formula  space group  method  result
CoInIrS4  Imma  r2SCAN+rVV10  unit cell volume (Z = 4) 525.8 Å³
BeZnSe2  R-3m  SevenNet-l3i5 (machine-learned potential)  unit cell volume (hexagonal axes, Z = 3) 202.5 Å³
Pr3Cu4Sn4  Immm  DFT-r2SCAN  unit cell volume (Z = 2) 488.6 Å³; volume per atom 22.21 Å³
bcc vanadium  -  optB86b-vdW  unit cell volume 26.26 Å³; number of atoms in the cell 2; volume per atom 13.13 Å³
Ta4IrRhNi16  P-1  DFT-HSE06  unit cell volume (Z = 1) 262.8 Å³
SrPdCuZn  R3m  PET-OMat-S (machine-learned potential)  unit cell volume (hexagonal axes, 12 atoms) 264.4 Å³
SrMg2H6  P4/mmm  DFT-HSE06  unit cell volume (Z = 1) 114.3 Å³
Zr2TaTe6  C2/m  DFT-r2SCAN  unit cell volume 558.5 Å³; number of formula units Z 2
NaLiAl2O4  C2/m  SevenNet-0 (machine-learned potential)  unit cell volume 146.4 Å³; number of formula units Z 2; volume per atom 9.151 Å³
GaAl4N2P3  I-4m2  DFT-r2SCAN  unit cell volume (Z = 2) 315.2 Å³; volume per atom 15.76 Å³
Al2PSb  R3m  DFT-PBEsol  unit cell volume (hexagonal axes) 294.5 Å³; number of formula units Z 3
Ni6BGa2  P-62m  MACE-MPA-0 (machine-learned potential)  unit cell volume (Z = 1) 98.14 Å³; volume per atom 10.90 Å³
Lu2GaAlO6  Cm  vdW-DF-cx  unit cell volume 234.7 Å³; number of formula units Z 2
AlB2-type hafnium diboride  P6/mmm  DFT (LDA)  unit cell volume (3 atoms) 28.61 Å³
C12H20CoN2O12  P-1  r2SCAN+U+rVV10  unit cell volume (47 atoms) 404.7 Å³
Ti3MoN5  Cmc2_1  DFT-r2SCAN  unit cell volume 1105 Å³; number of atoms in the cell 108; volume per atom 10.23 Å³
CuRh5Al9  R3  DFT-PBEsol  unit cell volume (hexagonal axes) 681.5 Å³; number of atoms in the cell 45; volume per atom 15.14 Å³
NbWCr2  Fm-3m  revTPSS  unit cell volume 222.8 Å³; number of atoms in the cell 16
C10CdMn2O10  P-1  rVV10  unit cell volume 345.5 Å³; number of formula units Z 1
NbW2Al  I4/mmm  r2SCAN+SOC  unit cell volume 128.3 Å³; number of formula units Z 2
Ba2BeSi2O7  P-42_1m  DFT-r2SCAN  unit cell volume (24 atoms) 333.1 Å³
RhTaO4  P2/c  DFT-r2SCAN  unit cell volume (Z = 2) 132.4 Å³
MgCoGe  P4/nmm  DFT-r2SCAN  unit cell volume (6 atoms) 90.96 Å³; volume per atom 15.16 Å³
CuSc2Te2F4  Pmm2  r2SCAN+rVV10  unit cell volume (27 atoms) 552.4 Å³